Simulation summary

Crystal, Space group, System, Functional, Remark, Result
monoclinic BaCeCl6, "C2/m, no. 12", -, r2SCAN+rVV10, -, mean Bader charge on barium atoms 1.68 e; mean Bader charge on cerium atoms 2.21 e; mean Bader charge on chlorine atoms -0.65 e
monoclinic BiRuO4, "C2/c, no. 15", -, r²SCAN, -, rms displacement of O along the a axis at 298 K 0.086 Å; rms displacement of O along the b axis at 298 K 0.088 Å; O c-axis RMS displacement at 298 K 0.079 Å
YRh, P63/mmc, -, DFT-LDA, -, softest optical mode frequency at q = 0 (negative if unstable) 122.5 1/cm
Ge3SiC4, P-6m2, -, mBEEF, doubtful: it includes the strain energy of another functional's geometry, formation energy 0.64 eV/atom
triclinic Sr2LaTaO6, "P-1, no. 2", -, r²SCAN, -, density 6.56 g/cm3; atomization energy per atom 6.63 eV/atom
orthorhombic V2Mn3Al, "Cmmm, no. 65", -, r²SCAN, -, local magnetic moment on V -2.07 μB; local magnetic moment on Al -0.10 μB
tetragonal Ga2TeS4, "I4/m, no. 87", nitrogen substituting for sulfur (N_{S}), HSE, further charges may be stable, (0/-) charge transition level above the VBM 0.55 eV; (0/-) charge transition level below the CBM 2.04 eV
hexagonal Ca3CoIn3Sn2, "P-62m, no. 189", 119Sn Mössbauer spectroscopy, r²SCAN, -, Sn isomer shift δ (vs. CaSnO3 or SnO2) 2.07 mm/s; Sn quadrupole splitting -0.31 mm/s; electric field gradient (EFG) Vzz at tin nuclei 3.76 ×10²¹ V/m²; tin electric field gradient (EFG) asymmetry parameter 0.02
Ga4SnO8, C2/m, at 600 K, r²SCAN, -, median group speed of heat-carrying modes in the direction of poorest heat conduction 2.5 km s⁻¹; κ-weighted median phonon lifetime for transport along the least conductive direction 9.5 ps
cubic LuPd(100)/rhombohedral LaCuO2(11-20) stack, -, -, r2SCAN+rVV10, this method failed a lab check: work of separation, work of interfacial separation 2.41 J/m2
Ni2In3, P-3m1, +1.2% uniaxial strain along [0001], SG4, -, density of states within about 0.2 eV of the Fermi energy 0.331 states/eV per atom; uniaxial normal stress (compression negative) 2.163 GPa
monoclinic TlIn2PaBr8, "P2/m, no. 10", -, r2SCAN+rVV10, -, formation energy -1.15 eV/atom